First-principles data

Compound; Space group; Functional; Result
ZnMgSrBa; P4mm; DFT (r2SCAN); "reflectivity at 450 nm 57 %; reflectivity at 550 nm 59 %; reflectivity at 633 nm 54 %; reflectivity at 650 nm 54 %"
Mg8Ga2Al; Immm; DFT (r2SCAN); "real part of the dielectric function at 633 nm -27; ε2 at 633 nm 41"
AlGaHgSe₄; I-4; r2SCAN+rVV10; "principal EFG component Vzz at the Ga site -1.59 ×10²¹ V/m²; Ga quadrupolar asymmetry parameter ηQ 0.00; magnitude of CQ(Ga) 6.57 MHz; highest NQR transition frequency for Ga 3.28 MHz; principal EFG component Vzz at the Al site 0.70 ×10²¹ V/m²; Al quadrupolar asymmetry parameter ηQ 0.00"
Co3NiS6; R-3; PET-OMat-S (machine-learned potential); average volume per atom 14.9 A^3/atom